| crystal | space group | theory | V/N [Å³/atom] |
|---|---|---|---|
| PdTa | P4/nmm, No. 129 | GGA-PBEsol | 16 |